Simulation summary

Crystal; Space group; Case; Method; Computed band gap E_g [eV]; experiment
O48 Rh8 Sc1 Sr7 Te8; C2; -; r2SCAN; 0.00; -
Ga1 Rh1 Ru1 Zr1; F-43m; -; HSE06; 0.00; -
As2 Ba3 S8; P-3m1; -; PBEsol; 0.88; -
Ti1 V5; C2/m; -; PBEsol; 0.00; -
Li2YScSe3S; Pm; -; PBEsol; 1.24; -
Ru3 Te5; C2/c; -; r2SCAN+rVV10; 0.19; -
Al2 Ba3 O8 Th1; P-3m1; -; HSE06; 5.33; -
Np1 Rb2 Sn1 Te4; P2/m; -; r2SCAN+rVV10; 0.26; -
Hf2Co; P-3m1; on the lattice of Hf2Ru; MS1; 0.00; unstrained Hf2Co (E9_3, Fd-3m): band gap = 0 eV (a metal, no gap)
TaNbW2C2; P3m1; -; HSE06; 0.00; -
Li1 Lu1 S2; P-3m1; -; WC; 1.73; -
C1 N1 Ta1 W1; P-6m2; -; HISS; 0.00; -
Au1 Cu1 F6; C2; -; vdW-DF2; 0.00; -
Mo3 Ni1 V4; P4/mmm; -; LDA; 0.00; -
Ga1 I1 Mg1 O6; P-31c; -; HSE06; 4.34; -
Ta5Ru; Cmmm; -; r2SCAN+SOC; 0.00; -
Pb3 Se2 Sn1 Te2; Cm; -; PBE0; 1.49; -
HfTi3CN2; P1; -; r2SCAN+rVV10; 0.00; -
Ag2 Br6 Cs2 Mn1; R-3m; -; HSE06; 2.80; -
ordered Cd0.6Mg0.4S0.2Te0.8; Cm; -; OFR2; 1.31; -
O3 Se1; Cmcm; P = 2 GPa; DD-PBE0; 5.94; -
S4 Sr2 U1; Pbam; -; HSE06; 2.48; -
Bi1 F5 Hg1; C2/c; -; HSE06; 4.57; -
As6 In7 N1; R3m; (0001)-plane biaxial strain: +1.6%, cell clamped out of plane; HSE06; 0.00; -